Simulation summary

Formula	Symmetry	Functional	Bandwidth of hyperbolic dispersion [eV]	Mean ε2 over 800–2500 nm (interband only, no Drude term)
Sc2RuAl3 intermetallic	R-3m	r²SCAN	0.00	37
aluminum titanium nitride (AlTi3N2)	P63/mmc	r²SCAN	0.00	40
Mg2Zr intermetallic	C2/m	r²SCAN	0.00	42
CuAl3	P42/n	r²SCAN	0.00	84
Mg3CuGa3 intermetallic	C2/m	r²SCAN	0.00	40
Ta2GeC	P63/mmc	r²SCAN	0.00	34
SrPt2ZnAl intermetallic	I-4m2	r²SCAN	0.00	29
Mg7In4Sn	P-3m1	r²SCAN	0.00	46
Ca5YPd6	Cmmm	r²SCAN	0.00	40
Ca3Ir2Zn9	Immm	r²SCAN	0.00	48
strontium iridium silver antimonide (Sr2Ir3AgSb4)	P-4m2	r²SCAN	0.00	31
Zr2VMo3	R-3m	r²SCAN	0.00	48
Sr2IrAuAl4	Amm2	r²SCAN	0.00	30
YMg3Cu3	P63/m	r²SCAN	0.00	57
Ni3Pd3Ge2Si	P-62m	r²SCAN	0.00	30
Pd5AuAl6 intermetallic	Cmmm	r²SCAN	0.00	4.0
Y2CuAu4Ga3 intermetallic	P-4m2	r²SCAN	0.00	36
Y2Mg3Rh2 intermetallic	C2/m	r²SCAN	0.00	37
Y3Mg3RhCuAl	P-6	r²SCAN	0.00	43
CaAl5 intermetallic	P6/mmm	r²SCAN	0.00	58
ZrSn3 intermetallic	Cmcm	r²SCAN	0.00	49
strontium palladium arsenide (SrPd2As2)	I4/mmm	r²SCAN	0.00	14
Y3ScRh8 intermetallic	R3m	r²SCAN	0.00	61
LaScAg2	P4/mmm	r²SCAN	0.00	35